First-principles data

DFT (r2SCAN) predicts that MgBeHfO4 in Pnma has a unit cell volume (28 atoms) of 298.8 Å³.